- TiTaMnIr (space group F-43m): rMS-RPBEl volume of the unit cell (16 atoms) 233.6 Å³
- WRu3O8 (space group Cmmm): DFT (PBEsol) volume of the unit cell (24 atoms) 255.2 Å³
- SrNiTeO6 (space group P312): DFT (r2SCAN) volume of the unit cell (Z = 1) 118.7 Å³
- Y2Sc4InN7 (space group Cm): DFT (LDA) volume of the unit cell 336.2 Å³, number of formula units Z 2
- trigonal Te (space group P3121): r²SCAN+rVV10 volume of the unit cell (3 atoms) 103.4 Å³
- TaNbP2 (space group Imm2): PET-OMat-S (machine-learned potential) volume of the unit cell 128.4 Å³, number of formula units Z 2
- cubic SbNa3 (space group Fm-3m): BLYP volume of the unit cell (16 atoms) 441.9 Å³, volume per atom 27.62 Å³
- CrVF5 (space group C2/c): PBE+U volume of the unit cell 398.2 Å³, number of formula units Z 4
- Mo2NbSi2 (space group P4/mbm): DFT (LDA) volume of the unit cell (10 atoms) 144.0 Å³, volume per atom 14.40 Å³
- zinc blende GaSb: PBEsol+D3(BJ) volume of the unit cell 224.9 Å³, number of formula units Z 4
- Nb3S4 (space group P-3m1): r²SCAN+rVV10 volume of the unit cell 119.8 Å³, number of formula units Z 1, volume per atom 17.11 Å³
- PbSi3C4 (space group P3m1): DFT (PBEsol) volume of the unit cell 96.58 Å³, number of atoms in the cell 8